First-principles data

Crystal & Space group & Theory & Reflectance (450 nm) [%] & Reflectance (550 nm) [%] & Reflectance (633 nm) [%] & Reflectance (650 nm) [%] \\
\hline
Ba$_{2}$NiSn$_{3}$ & Fmmm, No. 69 & r2SCAN & 39 & 41 & 40 & 40 \\
Ge$_{4}$IrLa$_{2}$Pd$_{3}$ & P$\bar{4}$m2, No. 115 & r2SCAN & 44 & 46 & 55 & 55 \\
Cu$_{4}$MnZr & F$\bar{4}$3m, No. 216 & r2SCAN & 52 & 59 & 57 & 57 \\
AgNi$_{2}$S$_{3}$ & P$\bar{3}$m1, No. 164 & r2SCAN & 50 & 46 & 52 & 52 \\
CrMgSe$_{2}$ & P4/mmm, No. 123 & r2SCAN & 18 & 14 & 7 & 6 \\
Ba$_{3}$Ge$_{4}$In$_{2}$ & C2/m, No. 12 & r2SCAN & 42 & 42 & 39 & 39 \\
HfTiZn6 & P-6m2 & r2SCAN & 50 & 49 & 53 & 54 \\
Ag$_{2}$Si$_{2}$Sm & I4/mmm, No. 139 & r2SCAN & 45 & 45 & 49 & 50 \\
MgO$_{6}$Ra$_{2}$Ru & Fm$\bar{3}$m, No. 225 & r2SCAN & 28 & 28 & 28 & 28 \\
Hg$_{2}$K$_{3}$ & Immm, No. 71 & r2SCAN & 42 & 68 & 79 & 79 \\
RhIrGa4 & I41/amd & r2SCAN & 48 & 56 & 67 & 71 \\
Ge$_{2}$IrPd & P2$_{1}$/m, No. 11 & r2SCAN & 47 & 47 & 45 & 45 \\